{"compound": "YSc2Mg", "space_group": "P4mm", "method": "r2SCAN meta-GGA", "unscreened Drude plasma energy [eV]": 2.33, "lowest unscreened intraband plasma energy over electric-field directions [eV]": 1.58, "lowest plasmon energy ħω_pl [eV]": 12.20, "−ε1/ε2 at 633 nm": 0.02, "percentage of solar radiation absorbed by an opaque slab [%]": 43, "light transmittance τv of a 10 nm layer [%]": 29}
{"compound": "Na2LiIrH6", "space_group": "P-3m1", "system": "193Ir Mössbauer spectrum", "method": "r2SCAN meta-GGA", "Ir isomer shift δ (vs. Ir metal) [mm/s]": 0.29}
{"compound": "Ta4Nb3", "space_group": "R-3m", "method": "r2SCAN meta-GGA", "E_f [eV per atom]": 0.00}
{"compound": "RaCa2MgSi2O8", "space_group": "P-3", "method": "r2SCAN meta-GGA", "average Bader charge of Ra [e]": 1.64, "average Bader charge of Ca [e]": 1.61, "average Bader charge of Mg [e]": 1.77, "average Bader charge of Si [e]": 3.29, "average Bader charge of O [e]": -1.65}
{"compound": "ZrTeSe4", "space_group": "P2/m", "method": "r²SCAN+rVV10", "elastic constant C44 [GPa]": 39.4, "elastic constant C55 [GPa]": 11.2, "elastic constant C66 [GPa]": 9.8, "elastic constant C15 [GPa]": -0.2, "elastic constant C25 [GPa]": -4.8, "elastic constant C35 [GPa]": 4.1}
{"compound": "LaMo2SiGeC", "space_group": "P4mm", "method": "PBEsol+DMFT", "largest local d moment surviving at long times in the paramagnet [Bohr magnetons]": 0.137, "maximum instantaneous local moment of a d shell [Bohr magnetons]": 1.727, "effective mass enhancement": 1.108}
{"compound": "ScPtZn4", "space_group": "P6/mmm", "method": "r2SCAN meta-GGA", "color coordinate L*": 80, "CIE 1976 a* coordinate": 2, "b* value": 13, "chroma C*": 14}
{"compound": "TlMnAlF6", "space_group": "Imma", "method": "HSE06 hybrid DFT", "calculated energy band gap [eV]": 4.67}
{"compound": "Sc2Hf7N10", "space_group": "C2/m", "method": "r2SCAN meta-GGA", "volume [Å^3/atom]": 12.1}
{"compound": "Cu2HgSnTe4", "space_group": "I-42m", "method": "r²SCAN+rVV10", "Fermi-level DOS including spin-orbit effects [per eV per atom]": 0.03}
{"compound": "ScInN2", "space_group": "R-3m", "system": "at 15 GPa", "method": "r2SCAN meta-GGA", "remark": "without LO-TO splitting", "highest phonon wavenumber at q = 0 (without LO–TO splitting) [cm⁻¹]": 650}
{"compound": "Ti3Nb2In", "space_group": "P4/mmm", "method": "r2SCAN meta-GGA", "remark": "The state that began with all its spins parallel has lost its moments, and lies 37 meV per spin above this order in r2SCAN, which is far less than parallel spins do in the model. So its spins don't follow the model, and none of these values can be relied on", "Néel temperature [K]": 644, "magnetic ordering temperature in the mean-field approximation [K]": 917, "Weiss temperature [K]": -328, "spin wave (SW) bandwidth WSW [meV]": 415, "maximum spin wave speed c_max [km/s]": 89}
{"compound": "CaY2Se4", "space_group": "Imma", "method": "r²SCAN+rVV10", "energy above the hull (EAH) [meV/atom]": 18, "energy of cohesion [eV per atom]": 5.32, "crystallographic density Dx [g/cm³]": 4.54, "measured": "CaY2Se4 (Yb3Se4 type): density = 4.47 g/cm³ (X-ray)"}
{"compound": "Y4SnTe2S", "space_group": "Imma", "method": "r²SCAN+rVV10", "product of resistivity and electron mean free path along the least favourable axis [×10⁻¹⁶ Ω m²]": 33.1}
{"compound": "Bi2Se3", "space_group": "R-3m", "method": "HSE06+D3", "calculated direct band gap [eV]": 0.58, "calculated fundamental gap including spin–orbit effects [eV]": 0.24, "crystallographic density Dx [g/cm³]": 7.98, "ΔE vs. competing phases [meV/atom]": -63, "measured": "band gap = 0.27 eV (tetradymite, 298 K), density = 7.67 g/cm³"}
{"compound": "HfTiC2", "space_group": "P4/mmm", "method": "HSE06 hybrid DFT", "calculated energy band gap [eV]": 0.00}
{"compound": "Mo2CoB2", "space_group": "Immm", "method": "r²SCAN, from the Fermi surface", "average plasma frequency [eV]": 4.16}
{"compound": "Zr6CuAg", "space_group": "I4/mmm", "method": "r2SCAN meta-GGA", "remark": "metallic, and in good metals electrons carry most of the heat", "Pugh ratio (K/G)": 2.31, "vl [km/s]": 4.82, "S-wave velocity VS [km/s]": 2.53, "Debye velocity [km/s]": 2.83, "Debye temperature θD [K]": 305, "lower limit of lattice thermal conductivity [W/mK]": 0.72}
{"compound": "K3Pu3VS8", "space_group": "R-3m", "method": "r²SCAN+rVV10", "E_f [eV per atom]": -1.76}
{"compound": "K2MnSb2Se6", "space_group": "C2/m", "system": "Mössbauer signal from 121Sb nuclei", "method": "r²SCAN+rVV10", "δIS (Sb, rel. to InSb) [mm/s]": -6.09, "quadrupole coupling eQV_zz at the Sb site [mm/s]": -0.34, "electric field gradient Vzz at Sb [×10²¹ V/m²]": 0.78, "asymmetry parameter of the electric field gradient at Sb": 0.32}
{"compound": "Hg3CdSe4", "space_group": "R3m", "system": "lattice parameters set to Hg3ZnSe4 values", "method": "r2SCAN meta-GGA", "remark": "without LO-TO splitting", "highest phonon wavenumber at q = 0 (without LO–TO splitting) [cm⁻¹]": 200}
{"compound": "Ni9Al2Si", "space_group": "P4/mmm", "method": "r2SCAN meta-GGA", "relative change in magnetic moment per unit volumetric strain, (dM/M)/(dV/V)": 1.18, "bulk modulus under hydrostatic loading [GPa]": 213}
{"compound": "K4BeF6", "space_group": "Cc", "method": "r2SCAN meta-GGA", "energy above the hull (EAH) [meV/atom]": 56, "energy of cohesion [eV per atom]": 4.26, "crystallographic density Dx [g/cm³]": 2.57}
{"compound": "Zr3Mn3Co3Si2Ge", "space_group": "Imm2", "method": "r2SCAN meta-GGA", "crystallographic density Dx [g/cm³]": 7.826, "mean NN distance [Å]": 2.556, "a [Å]": 4.206, "lattice constant b [Å]": 12.62, "c [Å]": 5.951, "average distance d_avg from Ge to the 8 nearest atoms [Å]": 2.602}